DFT results

Q: What does r2SCAN+U fit to orders, mean field give for CdFeOCl₃ (P2/m) (transition: Néel)?
A: The mean-field Néel temperature T_N from energy mapping is 1359 K.

Task: estimate the GFN1-xTB (tight binding) result for titanium (Fm3̄m) (+1.6% biaxial strain in (111), no Poisson relaxation).
Answer: strain energy 12.88 meV atom⁻¹ and direction-averaged in-plane stress σip (positive for tension) 5.114 GPa

Q: What does r2SCAN+rVV10 give for LiNbN₂ (C2/c)?
A: The enthalpy of formation is -1.2 eV per atom.

Q: What does r2SCAN+rVV10 give for LaAsO₃ (Pm3̄m)?
A: The mean atomic volume is 13 Å³ per atom.

Q: What does r2SCAN+rVV10 give for TlInSb₂O₈ (C2)?
A: The calculated Eg is 0.6 eV.

Q: What does DFT-r2SCAN give for Sr₂Ag₁₇ (R3̄m)?
A: The density ρ is 8.77 g/cm³, the energy above the lowest-energy combination of other phases is 6 meV atom⁻¹, the cohesive energy (E_coh) is 2.86 eV per atom and the DOS(EF) is 0.25 per eV per atom.

Task: estimate the r2SCAN, for the best-conducting or the mean polarisation result for D022 titanium trialuminide.
Answer: lowest plasmon energy for the electric field along the most conductive direction or averaged over directions 16.69 eV

Q: What does DFT-r2SCAN give for IrCuAl (P3m1)?
A: The direction-averaged ρλ is 10.72 10⁻¹⁶ Ω m², the (ρλ)_ab is 9.864 10⁻¹⁶ Ω m², the product of resistivity and electron mean free path along the c direction is 12.98 10⁻¹⁶ Ω m², the Voigt-Reuss-Hill Poisson ratio ν_VRH is 0.312, the longitudinal wave speed cL in a polycrystal is 5.125 km/s and the aggregate shear-wave velocity VS is 2.677 km/s.